Calculated properties

| Formula | Space group | Functional | Result |
|---|---|---|---|
| HgCdSiTe4 | Pc | at 0 K, r2SCAN+rVV10 | largest clamped Pockels coefficient r 8.20 pm/V; clamped n³r in the best direction 245.2 pm/V; largest clamped n³r over the permittivity along the field 18.32 pm/V |
| W(PO4)N | Cc, #9 | at 0 K, r2SCAN | largest clamped Pockels coefficient r 13.49 pm/V; clamped n³r in the best direction 130.4 pm/V; largest clamped n³r over the permittivity along the field 13.73 pm/V |
| Li3Al2Ta3O12 | R3 | at 0 K, r2SCAN | largest clamped Pockels coefficient r 15.85 pm/V; clamped n³r in the best direction 147.1 pm/V; largest clamped n³r over the permittivity along the field 4.33 pm/V |
| K2Se3 | Cmc21, #36 | at 0 K, r2SCAN | largest clamped Pockels coefficient r 39.02 pm/V; clamped n³r in the best direction 609.7 pm/V; largest clamped n³r over the permittivity along the field 64.10 pm/V |
| CsNbWO6 | Cc, #9 | at 0 K, r2SCAN | largest clamped Pockels coefficient r 25.39 pm/V; clamped n³r in the best direction 243.9 pm/V; largest clamped n³r over the permittivity along the field 5.13 pm/V |
| La5LuF18 | P1, #1 | at 0 K, r2SCAN | largest clamped Pockels coefficient r 1.27 pm/V; clamped n³r in the best direction 5.8 pm/V; largest clamped n³r over the permittivity along the field 0.37 pm/V |
| defect chalcopyrite ZnGa2Te4 | I-4, #82 | at 0 K, r2SCAN+rVV10 | largest clamped Pockels coefficient r 5.71 pm/V; largest clamped n³r 156.5 pm/V; clamped n³r over the permittivity along the field in the best direction 13.47 pm/V |
| RbBaIrH6 | F-43m, #216 | at 0 K, r2SCAN | largest clamped Pockels coefficient r 7.22 pm/V; largest clamped n³r 43.5 pm/V; clamped n³r over the permittivity along the field in the best direction 5.61 pm/V |
| CaNbOF5 | I4mm, #107 | at 0 K, r2SCAN | largest clamped Pockels coefficient r 5.20 pm/V; largest clamped n³r 17.4 pm/V; clamped n³r over the permittivity along the field in the best direction 3.39 pm/V |
| SrPbAlNbO6 | F-43m, #216 | at 0 K, r2SCAN | largest clamped Pockels coefficient r 27.16 pm/V; clamped n³r in the best direction 321.0 pm/V; largest clamped n³r over the permittivity along the field 3.70 pm/V |
| Pb2WO5 | Cc, #9 | at 0 K, r2SCAN | largest clamped Pockels coefficient r 12.54 pm/V; largest clamped n³r 208.6 pm/V; clamped n³r over the permittivity along the field in the best direction 3.36 pm/V |
| AgTcO4 | Pmn21, #31 | at 0 K, r2SCAN | largest clamped Pockels coefficient r 5.41 pm/V; clamped n³r in the best direction 52.8 pm/V; largest clamped n³r over the permittivity along the field 8.37 pm/V |
| CsAlCl4 | Pnma, #62 | at 0 K, the Pockels tensor | largest clamped Pockels coefficient r 0.00 pm/V; largest clamped n³r over the permittivity along the field 0.00 pm/V; clamped n³r in the best direction 0.0 pm/V |
| Sr2ScO3F | I4mm, #107 | at 0 K, r2SCAN | largest clamped Pockels coefficient r 5.55 pm/V; clamped n³r in the best direction 34.1 pm/V; largest clamped n³r over the permittivity along the field 1.57 pm/V |
| Tl3(TeO3)F | R3, #146 | at 0 K, r2SCAN | largest clamped Pockels coefficient r 3.77 pm/V; largest clamped n³r 36.4 pm/V; clamped n³r over the permittivity along the field in the best direction 2.93 pm/V |
| W2O3(BO3)2 | Pc, #7 | at 0 K, r2SCAN | largest clamped Pockels coefficient r 16.65 pm/V; largest clamped n³r 96.6 pm/V; clamped n³r over the permittivity along the field in the best direction 14.72 pm/V |